First-principles data

Q: What does DD-RSH-CAM give for the Cl_Se defect in GeAsSe (space group Pnna)?
A: The ε(0/1+) − Ev is 1.67 eV, the donor ionization energy (0/1+) is 0.89 eV, the acceptor ionization energy (1-/0) is 1.72 eV and the Ec − ε(1-/0) is 0.84 eV.